rutile GeO2, N_O–Al_Ge center | hybrid DFT (HSE06) (remark: shallow levels aren't counted) | lowest stable q: -2 e